Calculated properties

| Compound | Space group | Functional | Result |
|---|---|---|---|
| TmFe2O4 | C2/m, #12 | r²SCAN+U | unit cell volume (Z = 2) 172.3 Å³ |
| diamond cubic silicon | - | GFN1-xTB (tight binding) | unit cell volume 175.9 Å³; number of atoms in the cell 8 |
| W3Ta3Co7 | R3m, #160 | PBEsol | unit cell volume (hexagonal axes) 497.9 Å³; number of atoms in the cell 39 |
| Hf2InGe | P4/mmm, #123 | r2SCAN | unit cell volume 78.75 Å³; number of formula units Z 1; volume per atom 19.69 Å³ |